At the hybrid DFT (HSE06) level, interstitial Cu (Cu(i)) in O-Si glass (33.3 at.% Si, balance O) (site-averaged) (remark: this method failed its lab check; a learned potential made the glass; HSE06 spreads holes too much in silica) shows a charge-state transition level (1+/1-) referenced to the VBM of 5.60 eV and a charge-state transition level (1+/1-) under the CBM of 1.89 eV.
According to DFT-PBEsol, Y3Ag2Al(10-10) surface [P-3m1] (film thickness 4.4 Å) has a theoretical band-gap energy of 0.00 eV.
At the hybrid DFT (HSE06) level, Nb3MoS6 [P6_322] shows a maximum absolute local magnetic moment on Mo (atomic-sphere integration) of 0.67 μ_B.
At the r2SCAN+rVV10 level, LiTlHfCl6 [P-31c] shows a mh* (ab plane) of 0.98 m₀ and an effective hole mass along the crystallographic c axis of 0.59 m₀.